Simulation summary

C₂₄H₁₈CuN₈O₂ (P-1) / r²SCAN+rVV10 shifted to the HSE06 gap / n(589 nm) at 8° from the a axis 1.65 / RI at 589 nm (20° from the c axis) 1.96 / refractive index at 589 nm in a direction 19° from the b axis 2.20
cadmium indium fluoride CdIn₂F₄ (I4/mmm) / r²SCAN+rVV10 shifted to the HSE06 gap / refractive index for 589 nm light polarised normal to the c axis 3.57 / refractive index along the c axis at 589 nm 3.14
InAsSe3 (Cmc21) / r²SCAN+rVV10 shifted to the HSE06 gap / refractive index along the a axis at 589 nm 5.78 / refractive index along the b axis at 589 nm 4.50 / refractive index along the c axis at 589 nm 4.47
LiSrSeCl (R-3m) / r²SCAN+rVV10 shifted to the HSE06 gap / refractive index for 589 nm light polarised normal to the c axis 2.01 / refractive index along the c axis at 589 nm 1.98
Ra2RuF8 (C2/m) / r²SCAN shifted to the HSE06 gap / refractive index along the b axis at 589 nm 1.53 / RI at 589 nm (47° from the c axis) 1.55 / n(589 nm) at 27° from the a axis 1.59
calcium cadmium bromide CaCdBr₄ (C2/m) / r²SCAN+rVV10 shifted to the HSE06 gap / RI (589 nm, ⊥ bc plane) 1.91 / refractive index along the c axis at 589 nm 1.94 / refractive index along the b axis at 589 nm 1.94
lithium orthotellurate (Li₆TeO₆) (R-3) / r²SCAN shifted to the HSE06 gap / refractive index for 589 nm light polarised normal to the c axis 1.71 / refractive index along the c axis at 589 nm 1.72
Ba4O3F2 (C2/m) / r²SCAN shifted to the HSE06 gap / index of refraction at 589 nm approximately perpendicular to the bc-plane 1.76 / RI at 589 nm (7° from the c axis) 1.76 / refractive index along the b axis at 589 nm 1.77
Rb₂VPoSe₂ (C2/m) / r²SCAN+rVV10 shifted to the HSE06 gap / refractive index along the b axis at 589 nm 2.20 / index of refraction at 589 nm approximately perpendicular to the bc-plane 2.59 / RI at 589 nm (9° from the c axis) 3.01
Rb2ThRe2N6 (C2/m) / r²SCAN shifted to the HSE06 gap / n(589 nm) nearly ⊥ ab 2.17 / n(589 nm) at 5° from the a axis 2.62 / refractive index along the b axis at 589 nm 2.64
K3NpO2F5 (I41/amd) / r²SCAN shifted to the HSE06 gap / refractive index for 589 nm light polarised normal to the c axis 1.57 / refractive index along the c axis at 589 nm 1.50
Ni(SO₄)₂ (R3) / r²SCAN+U shifted to the HSE06 gap / refractive index for 589 nm light polarised normal to the c axis 1.82 / refractive index along the c axis at 589 nm 1.87
SrTeSe₂ (Pm) / r²SCAN+rVV10 shifted to the HSE06 gap / RI at 589 nm (31° from the c axis) 2.89 / n(589 nm) at 37° from the a axis 3.59 / refractive index along the b axis at 589 nm 4.27